* γ-AgI: GGA-PBE unit-cell volume 293.2 Å³, number of atoms in the cell 8
* rhombohedral La1 Ni1 O3 (space group R-3c, No. 167): r2SCAN+rVV10 cell volume V (hexagonal axes, Z = 6) 334.5 Å³
* monoclinic Mg1 Nd1 O6 Si1 Y1 (space group P2_1, No. 4): r²SCAN unit cell volume 212.0 Å³, number of formula units Z 2
* monoclinic Fe1 Nb3 Ta2 (space group Cm, No. 8): HSE unit-cell volume (Z = 2) 206.5 Å³
* tetragonal B2 Ta3 (space group P4/mbm, No. 127): r²SCAN conventional cell volume 125.7 Å³, number of formula units Z 2, volume per atom 12.57 Å³
* tetragonal Al2 O4 V1 (space group P4_122, No. 91): r2SCAN+U unit cell volume 267.7 Å³, number of formula units Z 4
* trigonal Li1 O6 Pt1 Te1 (space group P-31c, No. 163): r²SCAN unit cell volume (Z = 2) 208.1 Å³, volume per atom 11.56 Å³
* tetragonal F4 Sn1 Sr1 (space group P4/nmm, No. 129): r2SCAN+rVV10 unit cell volume 183.8 Å³, number of formula units Z 2, volume per atom 15.32 Å³
* trigonal C1 Hf1 N1 Ta1 (space group P3m1, No. 156): PET-OMat-S (machine-learned potential) unit cell volume (Z = 1) 47.28 Å³, volume per atom 11.82 Å³
* Cs3Ag2I (space group P4/mmm): AM05 unit-cell volume (6 atoms) 270.9 Å³
* monoclinic Hf1 Se4 V1 (space group Pc, No. 7): SevenNet-0 (machine-learned potential) unit cell volume 266.6 Å³, number of atoms in the cell 12, volume per atom 22.22 Å³
* orthorhombic Li2 Na1 Rh3 Sn3 Zr3 (space group Imm2, No. 44): r²SCAN volume of the unit cell (Z = 2) 412.0 Å³, volume per atom 17.17 Å³
* monoclinic C2 Na1 S2 (space group C2/m, No. 12): GGA-PBEsol unit cell volume (Z = 4) 433.3 Å³, volume per atom 21.66 Å³
* rhombohedral Hg2 S2 Se3 Zn3 (space group R3m, No. 160): PET-OMat-S (machine-learned potential) conventional cell volume (hexagonal axes) 747.2 Å³, number of formula units Z 3
* tetragonal Au2 Ca2 Pb1 (space group P4/mbm, No. 127): r²SCAN volume of the conventional unit cell (10 atoms) 248.9 Å³, volume per atom 24.89 Å³
* orthorhombic Cu1 F7 Na1 Ti1 (space group Imma, No. 74): r²SCAN unit cell volume (Z = 4) 575.6 Å³